We ran r2SCAN+rVV10 on Li(CF4)3(PF6) (P-1) and found that its total spin moment per formula unit is 0.00 μB. When CaCoP (P213) is calculated with r2SCAN meta-GGA, the magnetic moment is 0.00 μB per formula unit.